- C1 N4 Ta5 [Amm2, orthorhombic]: DFT (r2SCAN) unit cell volume 217.8 Å³, number of atoms in the cell 20, volume per atom 10.89 Å³
- CuAu-ordered InGaSb2 [P-4m2]: DFT-PBE volume of the unit cell 132.8 Å³, number of atoms in the cell 4, volume per atom 33.21 Å³
- rhombohedral bismuth triiodide: r2SCANh cell volume (hexagonal axes) 1110 Å³, number of formula units Z 6, volume per atom 46.27 Å³
- SrCdZnO3 [P21/m]: DFT (r2SCAN) cell volume V (Z = 2) 161.4 Å³, volume per atom 13.45 Å³
- NbVO5 [Pnma]: r2SCAN+rVV10 cell volume 458.6 Å³, number of formula units Z 4
- carbon ditelluride (CTe2) [Pnma, orthorhombic]: PET-MAD-S 1.6+D3(BJ) (machine-learned potential) cell volume V 401.6 Å³, number of formula units Z 4, volume per atom 33.46 Å³
- Li8Cd4InSn2SbTe16 [P-4]: r2SCAN+rVV10 unit cell volume (Z = 1) 1046 Å³, volume per atom 32.70 Å³
- Hf6 In2 Mo3 Tl1 [Cmmm, orthorhombic]: HSE03 volume of the unit cell 483.8 Å³, number of formula units Z 2
- AlW3 [P4/mmm]: PET-MAD-S 1.6 (machine-learned potential) conventional cell volume 61.95 Å³, number of atoms in the cell 4
- Al9 Ba1 Ni2 [P6/mmm, hexagonal]: DFT (r2SCAN) unit-cell volume 214.1 Å³, number of formula units Z 1
- LiSr2Fe2N3 [C2/c]: DFT (r2SCAN) cell volume V (Z = 4) 489.0 Å³
- In1 K1 S2 [C2/c, monoclinic]: revTPSS conventional cell volume 1840 Å³, number of formula units Z 16